{"formula": "Cs3Hg2MnCl9", "sg": "R-3m", "xc": "HSE06+D3", "magnetic moment per formula unit [μB]": 0.00}
{"formula": "orthorhombic Sc3InS", "sg": "Pnma", "xc": "r2SCAN+rVV10", "remark": "the magnetic order is undecided", "net moment [μB per formula unit]": 0.76}